Calculated properties

r²SCAN predicts that CDO-type zeolite silicon dioxide [Cmcm, #63] has a formation enthalpy of -2.98 eV/atom. Experimentally, SiO2 (alpha quartz, P3121) has a formation enthalpy of -910.94 kJ/mol. r²SCAN predicts that the (120) surface of Zr3P [P42/n] has a surface energy of 1.87 J m⁻². HSE gives interstitial As in beta-Si3N4 [P63/m] (remark: further charges may be stable) an E(0/−) - E_VBM of 3.34 eV, an E_CBM - E(0/−) of 2.43 eV, an E(−/3−) - E_VBM of 4.47 eV and an E_CBM - E(−/3−) of 1.30 eV. SevenNet-l3i5 (machine-learned potential) gives LaIrPt [Imma, #74] a lowest optical phonon frequency at Γ (imaginary shown as negative) of 52.72 cm-1. r²SCAN gives Y6ZrS8 [Fm-3m, #225] a shear modulus G of 50.3 GPa, an E-modulus of 127 GPa, a Poisson's ratio of 0.26, a mass per unit volume of 4.45 g/cc, a K of 88.8 GPa and a universal anisotropy index A^U of 1.6. r²SCAN predicts that Ca3Al8RhO16 [Cm] has a formation enthalpy of -3.08 eV/atom. AM05 predicts that a (001) film of Sc3Se (about 8 Å thick) has an average DOS within approximately ±0.2 eV of the Fermi level of 1.269 states/eV per atom. r2SCAN with HSE06 band edges gives a Ba dopant on a Rb site in Rb2SbB3O8 [P2_1/c, #14] (4e site at (0.21, 0.1, 0.42), most favorable growth conditions for the defect) a charge-state +1 formation energy (EF at the VB maximum) of -2.58 eV, a charge-state 0 formation energy (EF at the VB maximum) of 1.98 eV and a charge-state -1 formation energy (EF at the VB maximum) of 5.47 eV. r²SCAN predicts that CaAl2As2O7 [R32, #155] has a Fröhlich effective mass for holes of 8.8 mₑ and a Frohlich mass (electron) of 1.8 mₑ. DFT-LDA predicts that CsTbCdSe3 [Cmcm, #63] has a formation enthalpy of -1.38 eV/atom. LAK predicts that Cs2Ba3(P2O7)2 [P2_12_12_1, #19] has a formation enthalpy of -2.87 eV/atom. r²SCAN predicts that Heusler Rh2MnGe has an average QTAIM atomic volume of Rh of 16.1 Å^3, an average QTAIM atomic volume of Mn of 9.8 Å^3 and an average QTAIM atomic volume of Ge of 12.9 Å^3. r2SCAN shifted to the HSE06 gap predicts that niobia [C2, #5] has a refractive index at 589 nm for light polarized along b of 2.34, a refractive index for 589 nm light polarised at an angle of 9° to the a-axis of 2.51 and a refractive index at 589 nm nearly normal to the ab plane of 2.70. Measurements on Nb2O5 (B, C2/c) find a refractive index of 2.64 (at 632.8 nm). r²SCAN gives the La3FeSiS7(11-20) surface [P6_3, #173] (La termination above La and S, from the bulk band edges) a surface electron affinity χ of 2.10 eV. GGA-PBEsol gives ScInAl2N4 [R-3m, #166] (under biaxial strain of -2.4% in the (0001) plane) a computed energy gap of 1.26 eV. r²SCAN predicts that La4N2O3 [C2/m, #12] has an atomic volume of 19.4 A^3/atom. r2SCAN+rVV10 predicts that LaBi3S6 [P2_1/m, #11] (temp. 300 K) has an a-axis lattice thermal conductivity of 1.1 W/(m K), a lattice thermal conductivity along the b axis of 2.5 W/(m K) and a lattice thermal conductivity κl in the c direction of 0.83 W/(m K). r²SCAN predicts that Ca2PtN2 [I4/mmm] (at 300 K) has a wavenumber below which vibrational modes carry 50% of the heat current of 60 cm-1 and a wavenumber below which vibrational modes carry 90% of the heat current of 193 cm-1. r2SCAN+rVV10 gives InSnCl3 [R-3, #148] a computed direct band gap of 2.88 eV and a computed fundamental gap including spin–orbit effects of 2.83 eV. PET-OMAD-S (machine-learned potential) predicts that Hf2TiPt9 [P-3m1, #164] (biaxially strained by -2.25% in the (0001) plane, cell otherwise fixed) has a lowest optical phonon frequency at Γ (imaginary shown as negative) of 82.91 cm-1. r2SCAN+rVV10 gives PmOI [P4/nmm, #129] (remark: 4f levels left out) an energy above the ground-state hull of 0.0 meV atom⁻¹, a mass per unit volume of 6.38 g/cc and a formation enthalpy with spin-orbit coupling of -2.996 eV/atom. r²SCAN predicts that ScPt5Ge [P4/mmm, #123] has a formation enthalpy of -0.87 eV/atom. r2SCAN+rVV10 predicts that BaBi3 [C2/m, #12] has a formation enthalpy of -0.59 eV/atom. HSE predicts that SrAgP [P6_3/mmc, #194] has a computed energy gap of 0.96 eV. r2SCAN with HSE06 band edges gives a Ni dopant on an Al site in AgAlSeS [Cc, #9] (at the chemical potential limit most favorable to the defect) (remark: further charges may be stable) a charge-state 0 formation energy (EF at the VB maximum) of 1.00 eV, a charge-state -1 formation energy (EF at the VB maximum) of 2.16 eV and a charge-state -2 formation energy (EF at the VB maximum) of 4.93 eV. r2SCAN+rVV10 predicts that C12H16CuN4O4 [P21/c] has an a-axis hole mass mh,a of 1.4 mₑ. r2SCAN+rVV10 gives Ca7TeBr12 [R-3, #148] an energy above the ground-state hull of 28 meV atom⁻¹, a cohesion energy of 4.02 eV/atom, a mass per unit volume of 3.36 g/cc and a formation enthalpy with spin-orbit coupling of -2.229 eV/atom. r²SCAN predicts that DyPd2Ge [Pnma, #62] has an ε2 at 3 eV excluding the intraband (Drude) term of 12 and an ε2 at 5 eV excluding the intraband (Drude) term of 7.4. r2SCAN+rVV10 gives Er2MgSe4 spinel a ratio of bulk modulus to shear modulus of 2.79, a longitudinal speed of sound of 3.89 km s⁻¹, a transverse elastic wave velocity vt of 1.92 km s⁻¹, a mean sound velocity vm of 2.15 km s⁻¹, a Debye characteristic temperature of 213 K and a minimum phonon thermal conductivity of 0.48 W/(m K). r2SCAN+rVV10 predicts that Ba6GeS2Cl3 [C2/m, #12] has a formation enthalpy of -2.12 eV/atom. r2SCAN+U gives Bi2FeTiO6 [P1, #1] (temp. 300 K) a 3rd-order/2nd-order force ratio in percent for thermal displacements with classical statistics of 16, a 4ph percentage of the scattering rate of heat-carrying modes of 16 and a wave-like tunneling share of κL in percent of 28. r2SCAN+rVV10 gives CaH4P2O8 [P-1] a formation enthalpy of -2.12 eV/atom. In the lab, it shows a formation enthalpy of -744.4 kcal/mol (298 K).